Simulation summary

Zn2ZrTiN4 in Pm was studied in HSE06+D3, where its unit cell volume (8 atoms) equals 88.88 Å³.

Ge₂IrNi₆RuSi₆ in R3, no. 146 was studied in SevenNet-l3i5 (machine-learned potential), where its unit-cell volume (hexagonal axes, Z = 3) equals 599.5 Å³ and its volume per atom equals 12.49 Å³.

Within PBE+D3(BJ), sulphur (S) in R3̄m, no. 166 is found to have a volume of the conventional unit cell (hexagonal axes) of 49.29 Å³ and a number of atoms in the cell of 3.

Within r²SCAN, B₄Hf₂HgNb in R3̄m, no. 166 is found to have a volume of the conventional unit cell (hexagonal axes) of 298.1 Å³ and a number of formula units Z of 3.

Ge₂NiTa₂ in C2/m, no. 12 was studied in r²SCAN, where its unit cell volume (20 atoms) equals 298.9 Å³.

sodium chromium oxide (NaCrO₂) in C2/m, no. 12 was studied in GGA-PBEsol, where its unit-cell volume equals 80.11 Å³ and its number of atoms in the cell equals 8.

Co5Al6 in Immm was studied in r²SCAN, where its cell volume V equals 268.2 Å³ and its number of formula units Z equals 2.

Within r²SCAN+D3(BJ), AsGe₂P₃Zn₂ in C2, no. 5 is found to have a cell volume of 323.3 Å³ and a number of formula units Z of 2.

Tl3Ac2NpSe6 in C2/m was studied in r²SCAN+rVV10, where its unit-cell volume equals 781.7 Å³ and its number of formula units Z equals 2.

CIn₅N₂P₂ in C2/m, no. 12 was studied in PET-OMAD-S (machine-learned potential), where its unit cell volume (20 atoms) equals 319.7 Å³.

Ge₄HgIr₈Li₃ in I4/mmm, no. 139 was studied in HSE, where its unit-cell volume equals 440.5 Å³ and its number of atoms in the cell equals 32.

Within r²SCAN+rVV10, Cl₆LiReTl in P3̄1c, no. 163 is found to have a unit cell volume (18 atoms) of 484.9 Å³ and a volume per atom of 26.94 Å³.

ZrGeO4 in C2/m was studied in SevenNet-0 (machine-learned potential), where its volume of the unit cell equals 324.7 Å³ and its number of atoms in the cell equals 24.

HfO₆PbTi₂ in R32, no. 155 was studied in GGA-PBE, where its cell volume V (hexagonal axes, 30 atoms) equals 362.8 Å³ and its volume per atom equals 12.09 Å³.

RuNiCu5Al in Pmm2 was studied in GGA-PBEsol, where its volume of the unit cell equals 94.58 Å³, its number of atoms in the cell equals 8 and its volume per atom equals 11.82 Å³.

Within r²SCAN, HfMnSi₂V in C2/m, no. 12 is found to have a unit cell volume (20 atoms) of 289.6 Å³.

Within r²SCAN+D4, silicon diiodide (SiI₂) in R3̄, no. 148 is found to have a unit-cell volume (hexagonal axes) of 2295 Å³ and a number of formula units Z of 18.

Within CHGNet 0.3.0 (machine-learned potential), O₆Ru₃V in R3, no. 146 is found to have a cell volume V (hexagonal axes) of 317.6 Å³ and a number of atoms in the cell of 30.

Within r²SCAN-L, Al₂NbPt in P4/mmm, no. 123 is found to have a unit cell volume (Z = 1) of 62.26 Å³.

CaV4O9 in P4/n was studied in r²SCAN, where its cell volume V (28 atoms) equals 345.0 Å³.

Ra2AcSbO6 in R-3 was studied in r²SCANh, where its unit cell volume (hexagonal axes, 30 atoms) equals 516.0 Å³.

Within r²SCAN, Be₄CN in R3̄m, no. 166 is found to have a unit cell volume (hexagonal axes, Z = 6) of 260.3 Å³.

Cs₂O₁₁P₄ in P1, no. 1 was studied in r²SCAN, where its volume of the conventional unit cell equals 310.9 Å³ and its number of formula units Z equals 1.

AuCTi₂ in R3m, no. 160 was studied in HSE12s, where its unit-cell volume (hexagonal axes, 12 atoms) equals 164.5 Å³.

As₄BaIn₄Sr₃ in I4mm, no. 107 was studied in PET-MAD-S 1.6 (machine-learned potential), where its unit cell volume (24 atoms) equals 765.0 Å³.

Within r²SCAN+U+rVV10, BrCl₄CoFe in C2/m, no. 12 is found to have a cell volume of 800.8 Å³ and a number of formula units Z of 4.

hexagonal NaO₉W₃ in P6/mmm, no. 191 was studied in PET-OMat-S (machine-learned potential), where its unit cell volume (13 atoms) equals 189.0 Å³.

Within GGA-PBEsol, In4As3Sb in Cm is found to have a cell volume of 951.4 Å³ and a number of atoms in the cell of 32.

CaNiAl2 in Cmcm was studied in r²SCAN+rVV10, where its cell volume V (Z = 4) equals 294.2 Å³.

NSnTh in P4/nmm, no. 129 was studied in HSE, where its unit cell volume equals 137.9 Å³, its number of atoms in the cell equals 6 and its volume per atom equals 22.98 Å³.

Within SevenNet-l3i5 (machine-learned potential), Li₂PtZn in P4/mmm, no. 123 is found to have a volume of the conventional unit cell of 58.00 Å³ and a number of formula units Z of 1.

CaSr₂Te₃ in P3̄m1, no. 164 was studied in GGA-PBEsol, where its conventional cell volume (Z = 1) equals 207.0 Å³ and its volume per atom equals 34.50 Å³.